Calculated properties

Formula	Space group	Functional	Result
Ca2GeO4	Ama2	rigid-ion Morse (force field)	unit cell volume 381.3 Å³; number of atoms in the cell 28
PbPtS2Se2	Imm2	r2SCAN meta-GGA	cell volume V (24 atoms) 614.0 Å³
Pb2ZrTiO6	Amm2	DFT (PBE)	conventional cell volume (20 atoms) 287.1 Å³
CoScC2	Amm2, No. 38	TM	unit cell volume 82.41 Å³; number of atoms in the cell 8
Ti	Fd-3m	revTPSS	unit cell volume 425.1 Å³; number of atoms in the cell 24
Pt5Mo3	Cmmm, No. 65	SevenNet-0 (machine-learned potential)	volume of the unit cell (Z = 2) 248.2 Å³
Si4Ge3C	P3m1	SevenNet-l3i5 (machine-learned potential)	cell volume V 151.2 Å³; number of formula units Z 1
BaCd3O4	Pm-3m	DFT (PBE)	volume of the conventional unit cell 128.6 Å³; number of formula units Z 1; volume per atom 16.08 Å³
BiInS3	R3m	SCAN+rVV10	unit cell volume (hexagonal axes) 360.1 Å³; number of formula units Z 3; volume per atom 24.00 Å³
GaAgBr4	C2/m, No. 12	PET-OMat-S+D3(BJ) (machine-learned potential)	unit cell volume 322.5 Å³; number of formula units Z 2
Zr3Te3SeS	R-3m, No. 166	r2SCAN+rVV10	unit cell volume (hexagonal axes, 48 atoms) 1252 Å³
Ni2TmP2	I4/mmm, No. 139	DFT (PBEsol)	cell volume (Z = 2) 134.5 Å³; volume per atom 13.45 Å³
Zn4TaTi	P4/mmm, No. 123	OFR2	volume of the conventional unit cell 88.13 Å³; number of atoms in the cell 6
GeO2	P63/mmc, No. 194	DFT (PBEsol)	volume of the unit cell 250.1 Å³; number of atoms in the cell 12
TiZrHfN3	P3m1, No. 156	MACE-MPA-0 (machine-learned potential)	conventional cell volume (Z = 1) 67.16 Å³; volume per atom 11.19 Å³
FrIn(SeO4)2	P-3	r2SCAN meta-GGA	unit cell volume (Z = 1) 216.8 Å³